DFT results

We ran PBEsol on CrTiNa$_2$S$_4$ (space group #10) (remark: doubtful) and found that its unit cell volume is 138.8 Å³ and its number of atoms in the cell is 8. When In2GeTe (space group I-42d) is calculated with r²SCAN+rVV10, the conventional cell volume (Z = 4) is 515.4 Å³. We ran PBEsol on BiY$_4$La$_4$Sb$_3$ (space group #107) and found that its unit-cell volume is 729.2 Å³ and its number of atoms in the cell is 24. When In2Ga2Se3Te (space group R3m) is calculated with r²SCAN+D3(BJ), the unit cell volume (hexagonal axes, 24 atoms) is 682.5 Å³. When ScHgRbF$_6$ (space group #149) is calculated with SevenNet-l3i5 (machine-learned potential), the volume of the unit cell is 181.8 Å³ and the number of atoms in the cell is 9. We ran r²SCAN+D3(BJ)-ATM on Ti2MoGe2 (space group P4/mbm) and found that its cell volume (Z = 2) is 154.1 Å³. When CdCu$_{15}$LaSr$_{39}$O$_{64}$ (space group #5) is calculated with r2SCAN, the conventional cell volume (240 atoms) is 3422 Å³. We ran rVV10 on C$_{16}$H$_8$F$_4$I$_2$N$_2$O$_2$ (space group #2) and found that its cell volume is 424.2 Å³, its number of atoms in the cell is 34 and its volume per atom is 12.48 Å³. When InAg$_2$Ca (space group #225) is calculated with r2SCAN, the unit cell volume (16 atoms) is 343.6 Å³ and the volume per atom is 21.47 Å³. We ran PBE on AuCuCd2Pb2 (space group F222) and found that its unit-cell volume (Z = 4) is 552.7 Å³. We ran r2SCAN on Ga$_2$RuNi (space group #123) and found that its volume of the conventional unit cell is 51.04 Å³ and its number of atoms in the cell is 4. We ran LDA on Ga$_3$As$_2$Sb (space group #156) and found that its unit cell volume is 144.4 Å³, its number of atoms in the cell is 6 and its volume per atom is 24.07 Å³. We ran r2SCAN on YTlNa$_2$O$_4$ (space group #10) and found that its unit cell volume is 108.9 Å³ and its number of formula units Z is 1. We ran PBE on Ni2HfSnO6 (space group R3) and found that its conventional cell volume (hexagonal axes, Z = 3) is 344.5 Å³ and its volume per atom is 11.48 Å³. When CsCl-type AgLu is calculated with vdW-DF-cx, the cell volume V (2 atoms) is 43.10 Å³ and the volume per atom is 21.55 Å³. When Ta$_2$MgK$_2$O$_7$ (space group #166) is calculated with HSE06, the unit cell volume (hexagonal axes) is 702.4 Å³ and the number of atoms in the cell is 36.